Computed values

Au2In (Cmcm); HSE; theoretical band gap: 0.00 eV
LaSc2F3At6 (Cm, #8), on the lattice of LaY2F3At6; MS2; theoretical band gap: 1.83 eV
Cs2CaMnCl6 (Fm-3m, #225); HSE; theoretical band gap: 5.75 eV
HfNbMo2N4 (P2/m, #10), on the lattice of HfZrMo2N4; rMS-RPBEl; theoretical band gap: 0.00 eV
Am(HF)(BF4)2F (P21/m, #11); HSE; theoretical band gap: 3.50 eV
K4(O2)Br3 (C2/c, #15); HSE; theoretical band gap: 2.81 eV
ordered Bi2S0.5Te2.5 (Cm, #8), +0.75% shear strain between [010] and [001]; DFT-LDA; theoretical band gap: 0.42 eV
BaB2C2 (P4/mbm, #127); HSE; theoretical band gap: 0.10 eV